PBEsol+DMFT at 600 K with a fixed double counting run on Co6RhPd (space group Fm-3m), double counting: fixed, bands: pbesol, kelvin: 600 finished: relative DMFT spectral weight of the magnetic ions at the poorer gap edge (taken as 0 for no gap or a gap set by a wide band) = 0.00 %
DFT (PBEsol) run on Ca2BiAs (space group P4/mmm), (110) surface, film thickness 7.5 Å finished: average DOS within approximately ±0.2 eV of the Fermi level = 0.628 states/eV per atom
r²SCAN + SOC run on wurtzite ZnTe, hole-type charge carriers finished: absolute Seebeck coefficient S(T = 300 K) at doping level N = 1e+18 cm⁻³ = 399 uV/K, absolute Seebeck coefficient S(T = 300 K) at doping level N = 1e+19 cm⁻³ = 221 uV/K, absolute Seebeck coefficient S(T = 300 K) at doping level N = 1e+20 cm⁻³ = 103 uV/K, absolute Seebeck coefficient S(T = 300 K) at doping level N = 1e+21 cm⁻³ = 26 uV/K
HSE06+D3(BJ) run on La2In2Se5S (space group Cm) finished: calculated electronic band gap = 1.0 eV
WC run on LiBa4Bi3O12 (space group Im-3m), lattice parameters set to LiBa4Ta3O12 values finished: calculated minimum direct energy gap = 0.883 eV
r2SCAN meta-GGA run on Au4PbP10 (space group R3m) finished: energy above the hull (EAH) = 0.0 meV per atom, atomization energy per atom = 3.50 eV per atom, ρ_calc = 7.01 g/cm3, ΔEf with SOC = -0.143 eV per atom
r2SCAN meta-GGA run on Ba3AgGa4 (space group Pmmn) finished: ħω_p = 2.24 eV, r.m.s. Fermi speed = 4.35 ×10⁵ m/s, resistivity–mean free path product (ρλ) = 44.9 ×10⁻¹⁶ Ω m², ħω_p,min = 0.85 eV, maximum plasma energy ħω_p = 3.10 eV, resistivity–mean free path product along the best axis = 24.1 ×10⁻¹⁶ Ω m²
HSE06, as a correction to r²SCAN+rVV10 run on CaCrTeO6 (space group P312), (0001) surface finished: surface ionization potential from the HSE06 hybrid functional = 5.76 eV, HSE06 electron affinity of the most stable surface = 3.00 eV
r²SCAN + SOC run on alpha-BaZn2As2 (space group Pnma), holes (remark: The undoped crystal's own electrons and holes change the coefficient by 10 μV/K or more up to 10¹⁸ per cm³ at 600 K and up to 10¹⁹ at 900 K, and the second set's often at heavier doping and lower temperature too. Those values, of which some even have their sign reversed, hang on the gap, and on giving electrons and holes the same relaxation time. r2SCAN usually makes a gap too narrow. HSE06 gives these bands a gap of 0.72 eV) finished: absolute Seebeck coefficient S(T = 300 K) at doping level N = 1e+18 cm⁻³ = 370 uV/K, absolute Seebeck coefficient S(T = 300 K) at doping level N = 1e+19 cm⁻³ = 192 uV/K, absolute Seebeck coefficient S(T = 300 K) at doping level N = 1e+20 cm⁻³ = 88 uV/K, absolute Seebeck coefficient S(T = 300 K) at doping level N = 1e+21 cm⁻³ = 26 uV/K
HSE06 + SOC run on AgScCr2O8·2H2O (space group P-1), electrons finished: absolute Seebeck coefficient S(T = 600 K) at doping level N = 1e+18 cm⁻³ = -786 uV/K, absolute Seebeck coefficient S(T = 600 K) at doping level N = 1e+19 cm⁻³ = -588 uV/K, absolute Seebeck coefficient S(T = 600 K) at doping level N = 1e+20 cm⁻³ = -390 uV/K, absolute Seebeck coefficient S(T = 600 K) at doping level N = 1e+21 cm⁻³ = -193 uV/K
r²SCAN+rVV10 with HSE06 band edges run on P63/mmc Li3P(0001) on R-3m NiBr2(0001) finished: valence band offset of the film with respect to the substrate = 2.02 eV, conduction band offset of the film with respect to the substrate = 0.02 eV
r²SCAN+rVV10 run on K2PbZn2Se4 (space group C2/m) finished: EFG Vzz (K) = -0.25 ×10²¹ V/m², EFG asymmetry parameter η at the K site = 0.24, magnitude of the K quadrupole coupling constant = 0.364 MHz, K NQR frequency ν_NQR (highest line) = 0.184 MHz, EFG Vzz (Pb) = 28.4 ×10²¹ V/m², EFG asymmetry parameter η at the Pb site = 0.03
r2SCAN meta-GGA run on LaPdCuAl5 (space group Imm2) finished: energy below which phonons contribute half of the electrical resistivity at 77 K = 13 meV
r²SCAN+U+rVV10 run on KCdCoCl5 (space group C2/c) finished: EFG Vzz (Co) = -1.83 ×10²¹ V/m², EFG asymmetry parameter η at the Co site = 0.87, magnitude of the Co quadrupole coupling constant = 18.6 MHz, Co NQR frequency ν_NQR (highest line) = 3.66 MHz
r2SCAN meta-GGA run on K2MgPd3F12 (space group C2/m) finished: electronic DOS at the Fermi energy = 0.060 per eV per atom
r2SCAN meta-GGA run on WRh3 on 4H-SiC(0001) finished: interface energy = 0.46 J m-2
r²SCAN+rVV10 run on AuSb2H4F16 (space group P-1) finished: me* = 31.00 m₀
r2SCAN meta-GGA run on Mg4Cd2Pb3 (space group Immm) finished: magnetization M = 0.0 μB/atom
PBEsol+D3(BJ) run on ZnSn (space group P-6m2) finished: average DOS within approximately ±0.2 eV of the Fermi level = 0.397 states/eV per atom, mean Fermi speed = 14.26 10⁵ m/s
r2SCAN meta-GGA run on BaMg2Zn2Ge2 (space group R-3m) finished: ρλ figure of merit along the worst transport axis = 42.1 ×10⁻¹⁶ Ω m²
r2SCAN meta-GGA run on Pb4Bi2Te (space group R-3m) finished: formation energy per atom = -0.1 eV per atom
rev-vdW-DF2 run on CO2 (space group P6222) finished: me* = 1.24 m₀
r2SCAN meta-GGA run on fcc Fe, uniaxially strained by -0.5% along [110] finished: average DOS within approximately ±0.2 eV of the Fermi level = 0.805 states/eV per atom, mean Fermi speed = 4.544 10⁵ m/s, degree of spin polarisation around EF = -67.07 %, maximum site-projected spin moment = 2.845 μB, E_strain = -12.72 meV per atom, σ (uniaxial, tension positive) = 8.175 GPa [measured: unstrained Fe (fcc, Fm-3m): ordered moment = 0.7 μB (for Fe, metastable fcc phase)]
r²SCAN+rVV10 with HSE06 band edges run on P-3m1 Ho2O2Se(0001) on P-6m2 GaSe(0001) (remark: 4f levels left out) finished: valence band offset of the film with respect to the substrate = 1.09 eV, conduction band offset of the film with respect to the substrate = 2.27 eV
r²SCAN + SOC run on CdAl4Sb4S (space group R3m), hole-type charge carriers (remark: The undoped crystal's own electrons and holes change the coefficient by 10 μV/K or more up to 10¹⁸ per cm³ at 900 K, and the second set's often at heavier doping and lower temperature too. Those values hang on the gap, and on giving electrons and holes the same relaxation time. r2SCAN usually makes a gap too narrow. HSE06 gives these bands a gap of 1.14 eV) finished: absolute Seebeck coefficient S(T = 900 K) at doping level N = 1e+18 cm⁻³ = 483 uV/K, absolute Seebeck coefficient S(T = 900 K) at doping level N = 1e+19 cm⁻³ = 327 uV/K, absolute Seebeck coefficient S(T = 900 K) at doping level N = 1e+20 cm⁻³ = 166 uV/K, absolute Seebeck coefficient S(T = 900 K) at doping level N = 1e+21 cm⁻³ = 77 uV/K
OFR2 run on SrYAl4 (space group I-4m2) finished: average DOS within approximately ±0.2 eV of the Fermi level = 0.658 states/eV per atom
r²SCAN+rVV10 run on TaW2Se4S2 (space group R3m) finished: Ta atomic magnetic moment μ(Ta) = 0.25 μB
HSE06 + SOC run on In0.25Ga0.75As0.5625P0.4375–In0.125Al0.4375Ga0.4375As heterointerface (substrate: GaAs(001)) finished: conduction band offset of the second layer with respect to the first layer = 0.254 eV, valence band offset of the first layer with respect to the second layer = 0.022 eV, calculated band gap Eg of the first layer = 1.470 eV, calculated band gap Eg of the second layer = 1.746 eV
rev-vdW-DF2 run on SnTe (space group Pnma) finished: magnetization M = 0.0 μB/atom
r2SCAN meta-GGA run on La3Zn4Ge2 (space group C2/m) (remark: metallic, and in good metals electrons carry most of the heat) finished: Pugh ratio (K/G) = 1.70, speed of longitudinal sound waves = 4.33 km s⁻¹, transverse speed of sound = 2.49 km s⁻¹, Debye sound velocity vD = 2.76 km s⁻¹, θD = 288 K, κL,min = 0.64 W/m·K
HSE06 hybrid DFT run on RbBeVSe3 (space group Cmcm) finished: calculated Eg (direct) = 1.23 eV
r2SCAN meta-GGA run on CaRu2Al2B (space group P4/mmm) finished: avg. Bader vol. (Ca) = 13.7 Å3, avg. Bader vol. (Ru) = 23.6 Å3, avg. Bader vol. (Al) = 13.2 Å3, avg. Bader vol. (B) = 9.7 Å3